First-principles data

At the r²SCAN+rVV10 level, PbFCl-type BaHBr (T/K = 600) shows a κph ∥ a of 1.7 W m⁻¹ K⁻¹, a lattice thermal conductivity along the b axis of 1.7 W m⁻¹ K⁻¹ and a lattice thermal conductivity along the c axis of 1.1 W m⁻¹ K⁻¹. At the r2SCAN meta-GGA level, monoclinic Ba6Sc2Al4O15 (space group P2/c) (T/K = 300) shows a κph ∥ a of 1.8 W m⁻¹ K⁻¹, a lattice thermal conductivity along the b axis of 1.8 W m⁻¹ K⁻¹ and a lattice thermal conductivity along the c axis of 2.1 W m⁻¹ K⁻¹. At the r²SCAN+rVV10 level, rhombohedral Bi3InS6 (space group R3m) (T/K = 300) shows a κph ∥ a of 1.9 W m⁻¹ K⁻¹ and a lattice thermal conductivity along the b axis of 1.9 W m⁻¹ K⁻¹. At the r²SCAN+rVV10 level, rhombohedral Ba3LaBiS6 (space group R-3c) (T/K = 300) shows a κph ∥ a of 1.2 W m⁻¹ K⁻¹, a lattice thermal conductivity along the b axis of 1.2 W m⁻¹ K⁻¹ and a lattice thermal conductivity along the c axis of 1.8 W m⁻¹ K⁻¹. According to r²SCAN+U, trigonal Ag2FeAlO4 (space group P-3m1) (T/K = 300) has a phonon thermal conductivity of 26 W m⁻¹ K⁻¹, an isotope-pure lattice thermal conductivity (LTC) of 26 W m⁻¹ K⁻¹, a lattice thermal conductivity at a grain size of 100 nm of 16 W m⁻¹ K⁻¹, a lattice contribution to the thermal diffusivity of 9.4 mm²/s, an isochoric heat capacity Cv of 2.74 MJ/(m³ K) and an anharmonic linewidth/frequency (heat-capacity-weighted, %) of 1.2. According to r2SCAN meta-GGA, AgScHfS4 (space group Imma) (at 600 K) has a κph ∥ a of 1.5 W m⁻¹ K⁻¹, a lattice thermal conductivity along the b axis of 1.4 W m⁻¹ K⁻¹ and a lattice thermal conductivity along the c axis of 1.2 W m⁻¹ K⁻¹. At the r2SCAN meta-GGA level, La2GaSbO7 (space group Imma) (at 300 K) shows a κph ∥ a of 3.2 W m⁻¹ K⁻¹, a lattice thermal conductivity along the b axis of 3.8 W m⁻¹ K⁻¹ and a lattice thermal conductivity along the c axis of 3.1 W m⁻¹ K⁻¹. At the r²SCAN+U level, FeScIrO6 (space group P-31c) (at 600 K) shows a κph ∥ a of 2.9 W m⁻¹ K⁻¹, a lattice thermal conductivity along the b axis of 2.9 W m⁻¹ K⁻¹ and a lattice thermal conductivity along the c axis of 2.6 W m⁻¹ K⁻¹. At the r²SCAN+U level, Cs4CaNi3F12 (space group R-3m) (at 300 K) shows a phonon thermal conductivity of 1.9 W m⁻¹ K⁻¹, an isotope-pure lattice thermal conductivity (LTC) of 1.9 W m⁻¹ K⁻¹, a lattice thermal conductivity at a grain size of 100 nm of 1.5 W m⁻¹ K⁻¹, a lattice contribution to the thermal diffusivity of 0.84 mm²/s, an isochoric heat capacity Cv of 2.21 MJ/(m³ K) and an anharmonic linewidth/frequency (heat-capacity-weighted, %) of 3.1. According to r2SCAN meta-GGA, rhombohedral Gd6MoO12 (space group R-3) (T/K = 600) has a κph ∥ a of 1.9 W m⁻¹ K⁻¹, a lattice thermal conductivity along the b axis of 1.9 W m⁻¹ K⁻¹ and a lattice thermal conductivity along the c axis of 2.1 W m⁻¹ K⁻¹. According to r2SCAN meta-GGA, Cu3PS4 (space group I-42m) (at 300 K) has a κph ∥ a of 4.3 W m⁻¹ K⁻¹, a lattice thermal conductivity along the b axis of 4.3 W m⁻¹ K⁻¹ and a lattice thermal conductivity along the c axis of 4.6 W m⁻¹ K⁻¹. According to r²SCAN+U, triclinic BiMnVO5 (space group P-1) (T/K = 300) has a κph ∥ a of 3.4 W m⁻¹ K⁻¹, a lattice thermal conductivity along the b axis of 3.0 W m⁻¹ K⁻¹ and a lattice thermal conductivity along the c axis of 3.5 W m⁻¹ K⁻¹.